{"formula": "monoclinic MnRhAs", "sg": "P2_1/c, no. 14", "xc": "DFT (r2SCAN)", "E_coh per atom [eV/atom]": 4.22, "mass density [g/cm3]": 8.20}
{"formula": "tetragonal Ba2CuMoO6", "sg": "I4/mmm, no. 139", "xc": "DFT (r2SCAN)", "E_coh per atom [eV/atom]": 5.45, "mass density [g/cm3]": 6.63}
{"formula": "triclinic YScZrO5", "sg": "P-1, no. 2", "xc": "DFT (r2SCAN)", "E_coh per atom [eV/atom]": 7.28}
{"formula": "hexagonal Ba6SrCa2", "sg": "P-6m2, no. 187", "xc": "DFT (r2SCAN)", "E_coh per atom [eV/atom]": 2.00, "mass density [g/cm3]": 3.02}
{"formula": "trigonal Si6GeC5", "sg": "P31m, no. 157", "xc": "AFQMC", "E_coh per atom [eV/atom]": 5.919}
{"formula": "Sr6AgAl", "sg": "I4/mmm", "xc": "DFT (r2SCAN)", "E_coh per atom [eV/atom]": 2.24, "mass density [g/cm3]": 3.20}
{"formula": "orthorhombic Sr3LaZnRuO8", "sg": "Amm2, no. 38", "xc": "DFT (r2SCAN)", "E_coh per atom [eV/atom]": 5.42, "mass density [g/cm3]": 5.97}
{"formula": "trigonal BiMgZnAlTe2", "sg": "P3m1, no. 156", "xc": "r²SCAN+rVV10", "E_coh per atom [eV/atom]": 2.94}